Calculations on Sc4S3 [Cmmm] with PBEsol yield a unit cell volume of 260.3 Å³ and a number of atoms in the cell of 14.
With r²SCAN, we obtain for BiPd9Ni2 [P4/mmm, #123] a unit cell volume of 182.0 Å³ and a number of formula units Z of 1.
Calculations on PtZrGe [Pnma, #62] with r²SCAN+D4 yield a unit cell volume of 204.1 Å³, a number of atoms in the cell of 12 and a volume per atom of 17.01 Å³.
Calculations on AlGaNAs [P3m1, #156] with PET-OMat-S (machine-learned potential) yield a unit cell volume (4 atoms) of 66.11 Å³.
With LDA, we obtain for Pb3Ge5 [C222, #21] a unit cell volume of 359.9 Å³ and a number of atoms in the cell of 16.
Calculations on rhenium(VI) fluoride (ReF6) [C2/c, #15] with r²SCAN+rVV10 yield a unit cell volume (Z = 4) of 373.0 Å³.
Calculations on ordered CdS0.6Se0.4 [Imm2, #44] with r²SCAN yield a unit cell volume (20 atoms) of 534.1 Å³.
Calculations on InAu3Sb2 [I4/mmm, #139] with HSE06 yield a unit cell volume of 278.5 Å³ and a number of formula units Z of 2.